Calculated properties

1. CsLaP4O12 [P21]: r2SCAN highest polar longitudinal optical phonon frequency 1341 cm^-1
2. MnInAlTe4 [I-4]: r²SCAN+rVV10 and PBEsol+U highest polar longitudinal optical phonon frequency 324 cm^-1